DFT results

Compound & Symmetry & System & Theory & Remark & E_form [eV per atom] \\
\hline
V3S5Se & Cm & - & DFT-LDA & doubtful: it includes the strain energy of another functional's geometry & -1.00 \\
CsK2SnTe3 & P2_1/c & - & r2SCAN+rVV10 & - & -1.01 \\
Ca2ZrIr4Ge3 & P-4m2 & - & r2SCAN meta-GGA & - & -0.78 \\
Pb5Sn2Se7 & Immm & Immm-type order, 43% pairs of dissimilar atoms & SOGGA11 & - & -0.48 \\
Ti2CoPt & P2/m & - & r2SCAN meta-GGA & - & -0.64 \\
Th3P4-type Nd3Te4 & - & - & rVV10 & - & -1.39 \\
C38H52N2Se2 & P-1 & - & r2SCAN+D4 & doubtful: it includes the strain energy of another functional's geometry & -0.12 \\
Ba2Ta2O7 & Imma & - & WC & doubtful: it includes the strain energy of another functional's geometry & -3.19 \\